Simulation summary

AlTi$_2$N in No. 194, uniaxial strain ∥ [0001]: +1.6% by PBEsol+DMFT → electronic specific heat coefficient 5.068 mJ/(mol K²); vs expt.: unstrained AlTi2N (MAX phase, P63/mmc): Sommerfeld coefficient = 5.92 mJ/(mol K²) (low-temperature heat capacity)
VAl in Pmma by PBEsol+DMFT → electronic specific heat coefficient 6.546 mJ/(mol K²)
FeReP (010) in No. 62, 7.5 Å slab by PBEsol+DMFT → electronic specific heat coefficient 18.519 mJ/(mol K²)
PdNb$_6$Ta in No. 200 by PBEsol+DMFT → electronic specific heat coefficient 36.168 mJ/(mol K²)
Rh$_3$Ag$_2$Co$_2$ in No. 8 by PBEsol+DMFT → electronic specific heat coefficient 86.73 mJ/(mol K²)
Fe2HfSi2 in Pbcm by PBEsol+DMFT → electronic specific heat coefficient 16.590 mJ/(mol K²)
Co4Ga in I4/m, -3.6% biaxial strain in the (001) plane, other dimensions held by PBEsol+DMFT → electronic specific heat coefficient 39.705 mJ/(mol K²)
ZnCo$_2$Er$_3$ in No. 123 by PBEsol+DMFT → electronic specific heat coefficient 16.230 mJ/(mol K²)
CuBa$_2$O$_3$ in No. 71, uniaxial strain ∥ [010]: -1.2% by PBEsol+DMFT → electronic specific heat coefficient 2.010 mJ/(mol K²)
Hf2FeN in P63/mmc by PBEsol+DMFT → electronic specific heat coefficient 10.300 mJ/(mol K²)
RhPbBaGe$_2$ in No. 107 by PBEsol+DMFT → electronic specific heat coefficient 4.310 mJ/(mol K²)
Sn$_2$NiLa$_6$ (111) in No. 225, 5.9 Å slab by PBEsol+DMFT → electronic specific heat coefficient 55.674 mJ/(mol K²)
Ru$_3$Ir in No. 221 by PBEsol+DMFT → electronic specific heat coefficient 10.252 mJ/(mol K²)
Ni$_4$ScAs$_2$ (001) in No. 136, 3.7 Å slab by PBEsol+DMFT → electronic specific heat coefficient 21.084 mJ/(mol K²)
Rh2Ni2Mg3In in Fmmm, -3% biaxial strain in the (100) plane by PBEsol+DMFT → electronic specific heat coefficient 6.880 mJ/(mol K²)
Nb3MoCo2Cu2 in P4mm by PBEsol+DMFT → electronic specific heat coefficient 30.096 mJ/(mol K²)